Computed values

Ba3OTe2 (Pnma), at 300 K
functional: r2SCAN+rVV10
median mean free path (MFP) of heat-conducting phonons: 16 nm
median phonon group velocity (heat-carrying modes): 1.5 km/s
median phonon scattering time for heat-carrying modes: 11 ps

Chevrel MgMo<sub>6</sub>S<sub>8</sub>
functional: r²SCAN
elastic stiffness constant C<sub>11</sub>: 87.6 GPa
elastic stiffness constant C<sub>12</sub>: 50.9 GPa
elastic stiffness constant C<sub>13</sub>: 55.6 GPa
elastic stiffness constant C<sub>33</sub>: 215 GPa
elastic stiffness constant C<sub>44</sub>: 23.9 GPa
elastic stiffness constant C<sub>14</sub>: 12.6 GPa

SrGe(PO4)2 (C2/c), at 300 K
functional: r²SCAN
median group speed of heat-carrying modes in the direction of best heat conduction: 2.5 km/s
κ-weighted median phonon lifetime for transport along the most conductive direction: 4.4 ps

Ba<sub>3</sub>Sc<sub>2</sub>WO<sub>9</sub> (P-3m1, No. 164)
functional: HSE06
calculated bandgap energy: 3.9 eV

Ag<sub>2</sub>BaS<sub>2</sub>(10-11) (P-3m1)/AlF<sub>3</sub>(11-20) (R-3c) heterojunction
functional: r2SCAN+rVV10 with HSE06 band edges
hole barrier from Ag<sub>2</sub>BaS<sub>2</sub> into AlF<sub>3</sub>: 6.65 eV
electron barrier from AlF<sub>3</sub> into Ag<sub>2</sub>BaS<sub>2</sub>: -2.11 eV

TaNi4 (I4/m)
functional: r²SCAN
elastic stiffness constant C<sub>16</sub>: -36.8 GPa

BiCu<sub>2</sub>O<sub>2</sub>(PO<sub>4</sub>) (Pnma, No. 62)
functional: r²SCAN
electron effective mass along c: 4.8 mₑ
m<sub>e</sub>*[010]: 11 mₑ

Co<sub>3</sub>GaAl<sub>2</sub>In (C2/m, No. 12), -3% (001) biaxial strain
functional: r²SCAN
density of electronic states g(E) within roughly 0.2 eV on either side of the Fermi level: 0.381 states/eV per atom
spin polarization near the Fermi level: 24.61 %
max. atomic spin moment m<sub>s</sub>: 0.569 Bohr magnetons

Mg<sub>2</sub>Pt<sub>3</sub>O<sub>8</sub> (R-3m, No. 166)
functional: r²SCAN
D<sub>calc</sub>: 8.23 g/cm³
decomposition energy (negative if stable): 152 meV per atom
E<sub>coh</sub>: 4.54 eV/atom

Mg2FeTaO6 (R3)
functional: r2SCAN+U
spontaneous polarization P<sub>s</sub>: 88.5 μC/cm2
ferroelectric switching barrier (upper bound): 79.9 meV per atom
polar well depth ΔE per atom (upper bound): 47.9 meV per atom
upper limit on the intrinsic ferroelectric switching field E<sub>sw</sub>: 47.3 MV/cm
energy difference ΔE (non-polar reference minus polar structure): 47.9 meV per atom

MgGa<sub>2</sub>SnN<sub>4</sub> (Pc, No. 7)
functional: r²SCAN
bulk modulus K: 163 GPa

ZrTeHI, 2D sheet
functional: r2SCAN+rVV10
remark: doubtful
valence band maximum below the vacuum level: 4.6 eV

Ti<sub>5</sub>NiPd<sub>4</sub> (P4/mmm, No. 123)
functional: r²SCAN
interband imaginary permittivity ε″ at 3 eV: 14
interband imaginary permittivity ε″ at 5 eV: 11

Sn(AsO<sub>4</sub>)(OH) (P-1, No. 2)
functional: r²SCAN
distance to the convex hull: 0.0 meV per atom
E<sub>coh</sub>: 4.31 eV/atom
D<sub>calc</sub>: 4.57 g/cm³
energy of formation including the spin-orbit interaction: -1.473 eV/atom

BaPdTe (I4<sub>1</sub>md, No. 109), positive charge carriers (holes)
functional: r2SCAN + spin-orbit coupling
remark: The undoped crystal's own electrons and holes change the coefficient by 10 μV/K or more up to 10¹⁸ per cm³ at 600 K and up to 10¹⁹ at 900 K, and the second set's often at heavier doping and lower temperature too. Those values hang on the gap, and on giving electrons and holes the same relaxation time. r2SCAN usually makes a gap too narrow. HSE06 gives these bands a gap of 1.08 eV
Seebeck coefficient α for a doping density of 1e+18/cm³ at room temperature: 552 μV K⁻¹
Seebeck coefficient α for a doping density of 1e+19/cm³ at room temperature: 355 μV K⁻¹
Seebeck coefficient α for a doping density of 1e+20/cm³ at room temperature: 170 μV K⁻¹
Seebeck coefficient α for a doping density of 1e+21/cm³ at room temperature: 55 μV K⁻¹

ScNbIr2Sb2 (Pmn21)
functional: HSE06 + spin-orbit coupling
a-axis Seebeck coefficient α<sub>a</sub> (undoped, T = 600 K): 352 μV K⁻¹
a-axis Seebeck coefficient α<sub>a</sub> (undoped, T = 900 K): 212 μV K⁻¹
intrinsic Seebeck coefficient along the b axis at 600 K: -881 μV K⁻¹
intrinsic Seebeck coefficient along the b axis at 900 K: -614 μV K⁻¹
undoped c-axis Seebeck coefficient at 600 K: -296 μV K⁻¹
undoped c-axis Seebeck coefficient at 900 K: -242 μV K⁻¹

TiTaN (P3m1, No. 156)
functional: r²SCAN
rigidity modulus: 134 GPa
Young modulus: 341 GPa

AgPdNbO<sub>4</sub> (I4/mmm, No. 139)
functional: r²SCAN
remark: the magnetic order is undecided
maximum on-site magnetic moment: 0.08 Bohr magnetons
magnetic polarization J: 0.03 T
abs((N_↑ − N_↓)/(N_↑ + N_↓)) at E<sub>F</sub>: 37 %
FM stabilisation energy against the most favourable competing order: 3 meV per magnetic atom

K<sub>2</sub>Cd<sub>2</sub>SeS<sub>2</sub> (C2/m, No. 12)
functional: r2SCAN+rVV10
mean atomic volume: 28 Å3/atom

SnPbSeTe (R3m, No. 160)
functional: r2SCAN+rVV10
D<sub>calc</sub>: 7.294 g/cm³
mean distance to the closest neighbouring atom: 3.088 Å
length of lattice vector a: 4.411 Å
lattice parameter c: 43.16 Å
average distance from the Pb site to its first coordination shell: 3.126 Å

RuRhPd (P4/nmm, No. 129), 99Ru nuclear gamma resonance (NGR) spectrum
functional: r²SCAN
Ru isomer shift relative to Ru metal: 0.01 mm/s
e²qQ for Ru: -0.10 mm/s
electric field gradient V<sub>zz</sub> at Ru: -1.32 ×10²¹ V/m²
ruthenium electric field gradient (EFG) asymmetry parameter: 0.00

BaSrMgAsP (Cmc21)
functional: r2SCAN and r2SCAN+rVV10
max. EO coefficient r<sub>ij</sub>: 4.17 pm/V
maximum n³r: 87.4 pm/V
highest n³r normalized by the relative permittivity in the field direction: 5.98 pm/V

KSrNpO4 (I4mm, #107)
functional: r²SCAN
density of states effective mass for electrons: 4.0 mₑ
300 K effective density of conduction-band states N<sub>C</sub>: 2e+20 cm^-3
energy separation to the next conduction band of the same spin: 0.06 eV
ΔE from CBM to opposite-spin CBM: 0.41 eV
effective mass (holes): 2.7 mₑ
density-of-states mass m<sub>d</sub>* for holes: 2.6 mₑ

BaCeAgSe3 (Cmcm)
functional: r2SCAN+rVV10
4d-projected electron count per Ag site in the occupied bands: 9.8
barycentre of the filled part of the Ag 4d band referenced to the valence band edge E<sub>v</sub>: -4.80 eV
5p-projected electron count per Ba site in the occupied bands: 6.0
barycentre of the filled part of the Ba 5p band referenced to the valence band edge E<sub>v</sub>: -13.76 eV
5d-projected electron count per Ce site in the occupied bands: 1.8
4f-projected electron count per Ce site in the occupied bands: 1.3

ZnGeAsP (R3m, No. 160)
functional: r2SCAN + spin-orbit coupling
remark: The undoped crystal's own electrons and holes change the coefficient by 10 μV/K or more up to 10²⁰ per cm³ at 300 K, up to 10²⁰ at 600 K and up to 10²⁰ at 900 K, and the second set's often at heavier doping and lower temperature too. Those values, of which some even have their sign reversed, hang on the overlap, and on giving electrons and holes the same relaxation time. r2SCAN can close a real gap. HSE06 gives these bands a gap of 0.04 eV
a-axis Seebeck coefficient α<sub>a</sub> (undoped, T = 300 K): -58 μV K⁻¹
a-axis Seebeck coefficient α<sub>a</sub> (undoped, T = 600 K): -59 μV K⁻¹
a-axis Seebeck coefficient α<sub>a</sub> (undoped, T = 900 K): -59 μV K⁻¹
undoped c-axis Seebeck coefficient at room temperature: -131 μV K⁻¹
undoped c-axis Seebeck coefficient at 600 K: -123 μV K⁻¹
undoped c-axis Seebeck coefficient at 900 K: -121 μV K⁻¹

CsIr(SO<sub>4</sub>)<sub>2</sub> (C2/m, No. 12)
functional: r2SCAN + spin-orbit coupling
spin-splitting energy ΔE (VB): 0.00 meV
valence-band linear Rashba/Dresselhaus spin-splitting coefficient: 0.00 eV Å
spin splitting of the conduction band: 0.00 meV
conduction-band spin-splitting coefficient α: 0.00 eV Å

Mn<sub>2</sub>TiAl (P4/mmm, No. 123)
functional: r²SCAN
modulus of the titanium nuclear quadrupole coupling e²Qq/h: 19.2 MHz
highest NQR transition frequency for Ti: 4.12 MHz
electric field gradient V<sub>zz</sub> at Al: -1.64 ×10²¹ V/m²
aluminum electric field gradient (EFG) asymmetry parameter: 0.00
modulus of the aluminum nuclear quadrupole coupling e²Qq/h: 5.80 MHz
highest NQR transition frequency for Al: 1.74 MHz

Ge<sub>3</sub>Se<sub>2</sub>S (P-1, No. 2)
functional: HSE06
remark: doubtful: it includes the strain energy of another functional's geometry
mixing energy relative to GeSe and GeS in the R-3m structure: 0.597 meV per atom

Zr12AgIn3 (P4/mmm)
functional: r²SCAN
calculated bandgap energy: 0.0 eV

TaNbCo (P4/nbm)
functional: HSE06
remark: doubtful: it includes the strain energy of another functional's geometry
formation energy: 0.0 eV/atom

CaAg2MgF6 (P21/c)
functional: HSE06
calculated minimum direct energy gap: 4.41 eV
bandgap calculated with spin–orbit coupling (SOC): 4.19 eV

TiSnPt<sub>2</sub>Se<sub>8</sub> (P-1, No. 2), Cl<sub>Se</sub> (site 4 of 4), 1/16 substitution
functional: optB88-vdW
energy of substitution: -1.3 eV